We ran r2SCAN on Zr$_6$Mn$_7$ intermetallic (C2/m) (remark: the magnetic order is undecided) and found that its magnetic moment is 6.84 μB/formula unit. We ran r2SCAN on scandium aluminum oxide (ScAl$_3$O$_6$) (P2$_1$/c) and found that its magnetic moment per formula unit is 0.00 μB. When Cs$_2$TeO$_3$ (P321) is calculated with r2SCAN, the net magnetic moment is 0.00 μB/formula unit. We ran PBE on Heusler Pd$_2$MnSb and found that its net moment is 4.34 μB/formula unit. We ran r2SCAN+U on potassium zirconium vanadium fluoride (KZrVF$_7$) (Pnna) and found that its total magnetic moment is 3.0 μB per formula unit. When NaThTeF$_3$ (P3m1) is calculated with r2SCAN, the magnetic moment is 0.00 μB/formula unit. We ran r2SCAN+rVV10 on Lu4C3 (I-43d) and found that its total magnetic moment per formula unit is 0.00 μB. When Ti$_4$Fe$_2$Ir$_4$Pd$_2$ZnGa$_3$ (Fmm2) is calculated with r2SCAN (remark: another spin order may be lower), the total magnetic moment is 1.35 μB per formula unit. When NbOBr$_2$ (P$\bar{1}$) is calculated with r2SCAN+rVV10, the net moment per formula unit is 0.00 μB. When nickel arsenide (Ni$_3$As) (Cmcm) is calculated with r2SCAN (remark: the magnetic order is undecided), the total spin moment is 0.2 μB/formula unit. When Sb$_2$Te$_2$Se (P$\bar{3}$m1) is calculated with r2SCAN+rVV10, the net moment per formula unit is 0.00 μB. We ran HISS on CeAu4ZnGa (I-4m2, tetragonal) (remark: another spin order may be lower) and found that its magnetic moment per formula unit is 1.04 μB. When barium iron boride (BaFe$_4$B) (Pnma) is calculated with PBE (remark: another spin order may be lower), the magnetic moment per formula unit is 8.18 μB. When Ba$_8$Ni intermetallic (P$\bar{6}$m2) is calculated with r2SCAN, the net magnetisation per formula unit is 0.00 μ_B. We ran r2SCAN on GeS$_2$ (Ibam) and found that its total spin moment is 0.00 μB per formula unit. When Li4CoFe2O7 (C2) is calculated with r2SCAN+U, the total spin moment per formula unit is 0.00 μB. When rhombohedral In$_2$O$_3$ is calculated with r2SCAN, the magnetic moment per formula unit is 0.00 μB. We ran r2SCAN+rVV10 on cesium thallium mercury selenide (CsTlHgSe$_2$) (Pmc2$_1$) and found that its net magnetic moment is 0.00 μB per formula unit. When Sr2RuFeO6 (P4/mmm) is calculated with PBEsol (remark: other calculations of this phase find no net moment), the net magnetisation per formula unit is 4.72 μ_B. When CoIr intermetallic (C2/m) is calculated with r2SCAN, the net magnetic moment is 0.00 μB per formula unit. We ran SOGGA on potassium sodium uranium iodide (K$_2$NaUI$_6$) (Fm$\bar{3}$m) (remark: another spin order may be lower) and found that its magnetic moment is 3.0 μB per formula unit. We ran LDA on calcium palladium manganese germanide (CaPdMnGe$_2$) (I$\bar{4}$m2) (remark: other calculations of this phase find no net moment) and found that its magnetic moment per formula unit is 2.92 μB. We ran r2SCAN+rVV10 on sodium lithium fluoride (Na$_8$Li$_{15}$F$_{23}$) (P$\bar{1}$) and found that its net magnetic moment is 0.00 μB per formula unit. When Ca$_3$YNi$_6$ intermetallic (P2/m) is calculated with r2SCAN, the total spin moment is 0.00 μB/formula unit.